formula & symmetry & system & theory & remark & result \\
\hline
Y3Sb2Te & - & (10-10) film, about 11 Å thick ({211} on the underlying cubic axes), with Sc for the outermost Y & DFT (r2SCAN) & - & density of electronic states g(E) within roughly 0.2 eV on either side of the Fermi level 0.808 states/eV per atom \\
CaTiCu2Ge & I-4m2 & on the lattice of CaTiIr2Ge & optB88-vdW & - & density of electronic states g(E) within roughly 0.2 eV on either side of the Fermi level 0.594 states/eV per atom \\
Ta$_3$Ru$_3$Pd$_2$ & Pmmm & - & DFT-LDA & - & density of electronic states g(E) within roughly 0.2 eV on either side of the Fermi level 0.755 states/eV per atom \\
Ag$_4$SnSb & P4mm & - & OFR2 & - & density of electronic states g(E) within roughly 0.2 eV on either side of the Fermi level 0.288 states/eV per atom \\
ScP & P63/mmc & - & SCAN & - & density of electronic states g(E) within roughly 0.2 eV on either side of the Fermi level 0.112 states/eV per atom \\
ZrTiTe4 & P2/m & -1.2% biaxial strain in the (100) plane & HSE06+D3(BJ) & doubtful & density of electronic states g(E) within roughly 0.2 eV on either side of the Fermi level 0.256 states/eV per atom \\
MnCoPtNi & Pmmm & (001) plane strained biaxially by +1.5% & DFT (PBEsol) & - & density of electronic states g(E) within roughly 0.2 eV on either side of the Fermi level 1.185 states/eV per atom; average v$_F$ 2.577 10⁵ m/s; spin polarisation in the vicinity of the Fermi level 25.97 %; largest local magnetic moment (spin contribution) 2.928 μ_B; energy relative to the unstrained structure 5.639 meV per atom; half-trace of the in-plane stress tensor (compression negative) 4.796 GPa \\
PtNi$_2$Cu$_3$(0001) slab & R-3m & d$_{slab}$ = 6.3 Å & r²SCAN+rVV10 & - & density of electronic states g(E) within roughly 0.2 eV on either side of the Fermi level 0.575 states/eV per atom; largest local magnetic moment (spin contribution) 0.846 μ_B \\
SrMn$_2$Bi$_2$ & P-3m1 & in the unit cell of CaMn$_2$Bi$_2$ & DFT-LDA & - & density of electronic states g(E) within roughly 0.2 eV on either side of the Fermi level 1.284 states/eV per atom; spin polarisation in the vicinity of the Fermi level -52.22 %; largest local magnetic moment (spin contribution) 3.860 μ_B \\
Ni2In-type MnFeGe & - & +3% axial strain in the [1-100] direction & LAK & - & density of electronic states g(E) within roughly 0.2 eV on either side of the Fermi level 0.476 states/eV per atom; spin polarisation in the vicinity of the Fermi level -30.87 %; largest local magnetic moment (spin contribution) 3.485 μ_B \\
dicobalt carbide & Pnnm & -1.2% axial strain in the [100] direction & hybrid DFT (HSE06) & - & density of electronic states g(E) within roughly 0.2 eV on either side of the Fermi level 0.461 states/eV per atom; energy relative to the unstrained structure 1.099 meV per atom; uniaxial normal stress (compression negative) -3.152 GPa \\
LiMnAs & P4/nmm & - & hybrid DFT (HSE06) & not the ground state & density of electronic states g(E) within roughly 0.2 eV on either side of the Fermi level 0.282 states/eV per atom; spin polarisation in the vicinity of the Fermi level -0.76 % \\
Ti3Mn & Immm & - & DFT (PBEsol) & - & density of electronic states g(E) within roughly 0.2 eV on either side of the Fermi level 0.939 states/eV per atom; average v$_F$ 2.747 10⁵ m/s; shear modulus (VRH average) 66.96 GPa; Young's modulus E in the Hill approximation 174.0 GPa; polycrystalline Poisson's ratio ν (Hill average) 0.299; longitudinal wave speed c$_L$ in a polycrystal 6.456 km s⁻¹ \\
Cs$_2$BiF$_6$(10-10) slab & P-3m1 & d$_{slab}$ = 22.4 Å & DFT-LDA & doubtful: the average over energy may be far from the value at the Fermi level itself, and can even change the other way & density of electronic states g(E) within roughly 0.2 eV on either side of the Fermi level 0.562 states/eV per atom \\
Ca$_3$Y & P4/nmm & - & hybrid DFT (HSE06) & - & density of electronic states g(E) within roughly 0.2 eV on either side of the Fermi level 1.026 states/eV per atom \\
Sc$_5$Bi$_4$S & I4/mmm & - & hybrid DFT (HSE06) & - & density of electronic states g(E) within roughly 0.2 eV on either side of the Fermi level 0.218 states/eV per atom \\
Mn2FeGa & - & (110) film, about 8 Å thick, with Sn for the outermost Ga & DFT (r2SCAN) & - & density of electronic states g(E) within roughly 0.2 eV on either side of the Fermi level 0.746 states/eV per atom; spin polarisation in the vicinity of the Fermi level 5.16 %; largest local magnetic moment (spin contribution) 3.368 μ_B \\
Pt$_5$NiAu$_4$ & P4/mmm & - & DFT (r2SCAN) & - & density of electronic states g(E) within roughly 0.2 eV on either side of the Fermi level 0.655 states/eV per atom; spin polarisation in the vicinity of the Fermi level -19.97 %; largest local magnetic moment (spin contribution) 1.075 μ_B \\
RhCu2 & P-3m1 & - & OFR2 & - & density of electronic states g(E) within roughly 0.2 eV on either side of the Fermi level 0.815 states/eV per atom; average v$_F$ 3.870 10⁵ m/s \\
Au$_2$WSe & R-3m & - & vdW-DF3-opt2 & - & density of electronic states g(E) within roughly 0.2 eV on either side of the Fermi level 1.365 states/eV per atom; average v$_F$ 2.359 10⁵ m/s \\
MgAuSb & P6$_3$/mmc & - & revTPSS & - & density of electronic states g(E) within roughly 0.2 eV on either side of the Fermi level 0.245 states/eV per atom \\
Au$_4$Ag$_2$ZnCd & I4/mmm & +2% axial strain in the [110] direction & HSE03 & - & density of electronic states g(E) within roughly 0.2 eV on either side of the Fermi level 0.234 states/eV per atom; energy relative to the unstrained structure 1.619 meV per atom; uniaxial normal stress (compression negative) 1.370 GPa \\
ZrTa2Si2 & P4/mbm & - & DFT-LDA & - & density of electronic states g(E) within roughly 0.2 eV on either side of the Fermi level 0.256 states/eV per atom \\
Pd2AgAu & P2/m & - & DFT (r2SCAN) & - & density of electronic states g(E) within roughly 0.2 eV on either side of the Fermi level 0.519 states/eV per atom; average v$_F$ 5.233 10⁵ m/s \\